Simulation summary

Tl2U2S5 (Cmce) was studied in r2SCAN+rVV10, where its hole mass (along b) equals 4.5 m_e, its hole mass (along c) equals 4.8 m_e and its hole mass (along a) equals 9.0 m_e.
Within PBEsol, a sheet of ScSb3Se4Te2 (+3% uniaxial strain in its plane, at right angles to a shortest lattice vector, other dimensions held) is found to have a mean electron effective mass of 0.17 m_e.
In2 O6 V1 Zn1 (P1, triclinic) (at 300 K) was studied in r2SCAN+U, where its frequency below which heat is carried (50%) equals 52 cm-1 and its frequency below which heat is carried (90%) equals 137 cm-1.
Within r2SCAN, Eu3 Ge5 Mg5 (Pnma, orthorhombic) is found to have a nearest neighbours (Ge–Ge) of 2.51 Å, a nearest neighbours (Mg–Ge) of 2.67 Å and a nearest neighbours (Eu–Ge) of 3.11 Å.
Mg3NiO4 (Pm-3m) was studied in PBEsol+U, where its static dielectric constant equals 10.6.
Within r2SCAN, Ni9 Sn2 V1 (P4/mmm, tetragonal) is found to have a resistivity times mean free path along worst axis of 40.8 ×10⁻¹⁶ Ω m².
Pt5Cu (P4/mmm) was studied in vdW-DF2 (remark: doubtful: it includes the strain energy of another functional's geometry), where its formation energy equals 0.12 eV/atom.
the (11-23) Mg1 Mo3 N6 V1 surface (P6322, hexagonal) was studied in PBEsol, where its surface energy equals 2.32 J/m2.
Within r2SCAN, Sc6Pt13In4 (Im-3m) is found to have a calculated band gap with spin-orbit coupling of 0.00 eV.
Within r2SCAN, PaCo3P (I4mm) is found to have a volume of 13.5 Å³/atom.
AgAuTeSe3 (P21/m) was studied in HSE06 with spin–orbit coupling, where its undoped Seebeck coefficient (third, 300 K) equals 49 μV/K, its undoped Seebeck coefficient (third, 600 K) equals 66 μV/K and its undoped Seebeck coefficient (third, 900 K) equals 71 μV/K.
Within HSE06, Br2 Li4 O1 (I4/mmm, tetragonal) (+2% biaxial strain in the (110) plane, other dimensions held) is found to have a calculated smallest direct gap of 5.991 eV.